Compound & Symmetry & Theory & Remark & Result \\
\hline
Cs2NiInO4 & Cmc21 & r2SCAN+U & - & formation energy per atom -1.43 eV/atom \\
Ac$_3$OsBr$_3$ & P2$_1$/m, no. 11 & r2SCAN+rVV10 & - & volume per atom 36.7 Å³/atom \\
Ba(ClO$_3$)$_2$ (barium chlorate) & Fdd2, no. 43 & r2SCAN & without LO-TO splitting & top zone-centre optical mode 1030 cm⁻¹ \\
MgZn3Hg2Te2Se4 & Cm & PBEsol & - & formation energy per atom -0.48 eV/atom \\
CsTi$_3$Si$_2$O(PO$_4$)$_6$ & C2/c, no. 15 & r2SCAN+U & - & bulk modulus B$_0$ 53 GPa \\
BiCdO$_2$Cl & P2$_1$/m, no. 11 & PBE & - & computed lowest direct bandgap 3.10 eV \\
Sc4RhCu2Zn & R-3m & r2SCAN & - & bulk modulus B$_0$ 102 GPa \\
monoclinic Mg4IrBi & C2/c & r2SCAN & - & CIE L* 73; CIELAB a* 2; CIELAB b* -2; colour coordinate C* (CIELAB) 3 \\
Sr$_2$Pd$_4$CuSn$_3$ & P-4m2, no. 115 & r2SCAN & - & ε′(633 nm) -7.8; imaginary part of the dielectric function at 633 nm 8.3 \\
Rb$_3$PbPu$_3$Se$_8$ & R-3m, no. 166 & r2SCAN+rVV10 & - & computed total gap width in the non-metallic spin channel 1.90 eV \\
Ba$_3$Sr$_3$Sb$_2$N$_2$ & P6$_3$/mmc, no. 194 & r2SCAN+rVV10 & - & volume per atom 30.0 Å³/atom \\
Sr$_3$MgPdO$_6$ & R-3c, no. 167 & r2SCAN & - & band-gap shift per unit pressure 16.0 meV/GPa; computed V(dE_g/dV) -1.89 eV; computed direct band gap deformation potential ∂E$_g$,dir/∂ln V -1.61 eV; bulk modulus 118 GPa \\